[r2SCAN+rVV10] C2H2AgClN2S2 [No. 19]: electron effective mass parallel to the layers = 2.3 m₀, electron effective mass mn* (density of states) = 5.0 m₀, conduction band effective density of states Nc at room temperature = 2.8e+20 cm^-3, energy distance from the lowest conduction band to the next = 0.00 eV, hole effective mass mh* = 2.4 m₀, hole effective mass parallel to the layers = 1.6 m₀
[r2SCAN+U+rVV10] NaMn5Br12 [No. 12]: electron effective mass parallel to the layers = 31 m₀, electron effective mass mn* (density of states) = 10 m₀, conduction band effective density of states Nc at room temperature = 7.9e+20 cm^-3, energy offset of the next same-spin conduction band = 3.43 eV, hole effective mass mh* = 26 m₀, hole effective mass parallel to the layers = 31 m₀
[r2SCAN+rVV10] MoO3 [No. 63]: electron effective mass parallel to the layers = 0.19 m₀, electron effective mass mn* (density of states) = 0.96 m₀, conduction band effective density of states Nc at room temperature = 2.3e+19 cm^-3, energy distance from the lowest conduction band to the next = 0.12 eV, hole effective mass mh* = 1.7 m₀, hole effective mass parallel to the layers = 1.1 m₀
[r2SCAN+rVV10] AgGa(IO3)4 [No. 2]: electron effective mass parallel to the layers = 1.9 m₀, electron effective mass mn* (density of states) = 2.6 m₀, conduction band effective density of states Nc at room temperature = 1.1e+20 cm^-3, energy distance from the lowest conduction band to the next = 0.01 eV, hole effective mass mh* = 8.7 m₀, hole effective mass parallel to the layers = 6.1 m₀
[r2SCAN] Bi2OSe2 [No. 72]: electron effective mass parallel to the layers = 0.28 m₀, electron effective mass mn* (density of states) = 0.85 m₀, conduction band effective density of states Nc at room temperature = 2e+19 cm^-3, energy distance from the lowest conduction band to the next = 0.00 eV, hole effective mass mh* = 0.60 m₀, hole effective mass parallel to the layers = 0.42 m₀
[r2SCAN+rVV10] C7H6CuN5 [No. 4]: electron effective mass parallel to the layers = 7.2 m₀, electron effective mass mn* (density of states) = 12 m₀, conduction band effective density of states Nc at room temperature = 1.1e+21 cm^-3, energy distance from the lowest conduction band to the next = 0.00 eV, hole effective mass mh* = 11 m₀, hole effective mass parallel to the layers = 7.6 m₀
[r2SCAN+rVV10] C14H16MnN2O6 [No. 14]: electron effective mass parallel to the layers = 4.3 m₀, electron effective mass mn* (density of states) = 2.7 m₀, conduction band effective density of states Nc at room temperature = 1.1e+20 cm^-3, energy offset of the next same-spin conduction band = 0.00 eV, energy of the opposite-spin conduction band minimum above the CBM = 0.04 eV, hole effective mass mh* = 35 m₀
[r2SCAN+rVV10] AsPO4 [Pnma]: electron effective mass parallel to the layers = 1.7 m₀, electron effective mass mn* (density of states) = 4.0 m₀, conduction band effective density of states Nc at room temperature = 2e+20 cm^-3, energy distance from the lowest conduction band to the next = 0.00 eV, hole effective mass mh* = 4.2 m₀, hole effective mass parallel to the layers = 4.6 m₀